DFT results

[DFT (PBE)] B2 AuMg: conventional cell volume = 36.47 Å³, number of atoms in the cell = 2, volume per atom = 18.24 Å³
[DFT (r2SCAN)] CaAl2S4 (I-4): conventional cell volume = 324.5 Å³, number of formula units Z = 2
[optB88-vdW] PbSe (lead monoselenide) (No. 63): conventional cell volume (8 atoms) = 241.9 Å³, volume per atom = 30.23 Å³
[r2SCAN+rVV10] NaPSn (No. 160): conventional cell volume (hexagonal axes) = 230.5 Å³, number of atoms in the cell = 9
[DFT (r2SCAN)] As3PPu4 (No. 221): conventional cell volume = 202.2 Å³, number of formula units Z = 1
[DFT (r2SCAN)] Co4NiCu3 (R-3m): conventional cell volume (hexagonal axes, Z = 3) = 264.8 Å³, volume per atom = 11.03 Å³
[DFT (r2SCAN)] BiCdIrO6 (No. 163): conventional cell volume = 237.4 Å³, number of atoms in the cell = 18
[r2SCAN+rVV10] SnIBr (P3m1): conventional cell volume = 111.1 Å³, number of formula units Z = 1